r²SCAN with spin–orbit coupling run on LaInOSe2 (space group P4/nmm, no. 129) (remark: The undoped crystal's own electrons and holes change the coefficient by 10 μV/K or more up to 10¹⁸ per cm³ at 900 K, and the second set's often at heavier doping and lower temperature too. Those values hang on the gap, and on giving electrons and holes the same relaxation time. r2SCAN usually makes a gap too narrow. HSE06 gives these bands a gap of 1.59 eV) finished: undoped Seebeck coefficient at 600 K = -76 uV/K, undoped Seebeck coefficient at 900 K = -102 uV/K
r²SCAN with spin–orbit coupling run on kermesite (antimony oxysulfide) finished: undoped Seebeck coefficient at 900 K = -572 uV/K
r²SCAN with spin–orbit coupling run on cobalt diarsenide (CoAs2) (space group P21/c, no. 14) (remark: The undoped crystal's own electrons and holes change the coefficient by 10 μV/K or more up to 10¹⁸ per cm³ at 300 K, up to 10²⁰ at 600 K and up to 10²⁰ at 900 K, and the second set's often at heavier doping and lower temperature too. Those values, of which some even have their sign reversed, hang on the gap, and on giving electrons and holes the same relaxation time. r2SCAN usually makes a gap too narrow. HSE06 gives these bands a gap of 0.28 eV) finished: Seebeck coefficient S of the undoped material in its most conductive direction at 300 K = 84 uV/K, Seebeck coefficient S of the undoped material in its most conductive direction at 600 K = -32 uV/K, Seebeck coefficient S of the undoped material in its most conductive direction at 900 K = -81 uV/K, 300 K undoped thermopower along the axis of second-highest σ = -116 uV/K, 600 K undoped thermopower along the axis of second-highest σ = -70 uV/K, 900 K undoped thermopower along the axis of second-highest σ = -39 uV/K
HSE06 with spin–orbit coupling run on Ba2AlTe4 (space group P21/m) finished: undoped Seebeck coefficient at 300 K = 19 uV/K, undoped Seebeck coefficient at 600 K = 1 uV/K, undoped Seebeck coefficient at 900 K = 1 uV/K